Calculated properties

Sc2CF2 MXene in P-3m1, on the lattice of In2CF2 | rVV10 | wavenumber of the lowest-lying optical phonon at the Brillouin zone centre (negative if imaginary) 117.4 1/cm
SrNi₂Sb₂ in No. 164 | PBEsol | wavenumber of the lowest-lying optical phonon at the Brillouin zone centre (negative if imaginary) 45.35 1/cm
NaRbSeO₄ in No. 82 | PBEsol | wavenumber of the lowest-lying optical phonon at the Brillouin zone centre (negative if imaginary) 31.30 1/cm
Y₂Mn₂CoCuGe₄ in No. 21 | MACE-MPA-0 (machine-learned potential) | wavenumber of the lowest-lying optical phonon at the Brillouin zone centre (negative if imaginary) 56.02 1/cm
Ba2SrS3 in P-3m1 | LDA | wavenumber of the lowest-lying optical phonon at the Brillouin zone centre (negative if imaginary) 71.15 1/cm | ε∞ (isotropic average) 5.136 | n∞ (orientational average) 2.266 | optical anisotropy Δn (ne − no) 0.005
Sc₂AsSe in No. 166 | PBEsol | wavenumber of the lowest-lying optical phonon at the Brillouin zone centre (negative if imaginary) 161.6 1/cm | ρph(300 K) in the ab plane 17.32 μΩ-cm | phonon-induced electrical resistivity in the c direction at room temperature 20.13 μΩ-cm | e-ph coupling constant 0.287 | 300 K electron mean free path 8.114 nm
AuGaTe₂ in No. 156 | r2SCAN+rVV10 | wavenumber of the lowest-lying optical phonon at the Brillouin zone centre (negative if imaginary) -36.12 1/cm
Pb₅Se₄Te in No. 12 | GFN1-xTB (tight binding) | wavenumber of the lowest-lying optical phonon at the Brillouin zone centre (negative if imaginary) -49.61 1/cm
Cu₅Ge in No. 155, (0001)-plane biaxial strain: +2.4% | PBEsol | wavenumber of the lowest-lying optical phonon at the Brillouin zone centre (negative if imaginary) 109.8 1/cm
Ti₄Ru₃Ag in No. 47 | PBEsol | wavenumber of the lowest-lying optical phonon at the Brillouin zone centre (negative if imaginary) 55.63 1/cm | e-ph coupling constant 0.385 | 300 K electron mean free path 6.306 nm
YScCu₂O₂Te₂ in No. 99 | PBEsol | wavenumber of the lowest-lying optical phonon at the Brillouin zone centre (negative if imaginary) 54.64 1/cm
CoSi (cobalt monosilicide) in No. 62 | HSE06 | wavenumber of the lowest-lying optical phonon at the Brillouin zone centre (negative if imaginary) 138.8 1/cm
Ge₃Si₂C₃ in No. 42 | PET-MAD-S 1.6 (machine-learned potential) | wavenumber of the lowest-lying optical phonon at the Brillouin zone centre (negative if imaginary) 180.0 1/cm
NaPtPS4 in I4/mcm, at 1.5 GPa | r2SCAN | wavenumber of the lowest-lying optical phonon at the Brillouin zone centre (negative if imaginary) 61.06 1/cm | ε∞ (isotropic average) 5.325 | n∞ (orientational average) 2.308
L12 PtNi₃, (001)-plane biaxial strain: +1.5% | r2SCAN | wavenumber of the lowest-lying optical phonon at the Brillouin zone centre (negative if imaginary) 141.6 1/cm
MgHgGe2As4 in I-4, +2.4% uniaxial strain along [001] | PBEsol | wavenumber of the lowest-lying optical phonon at the Brillouin zone centre (negative if imaginary) 37.85 1/cm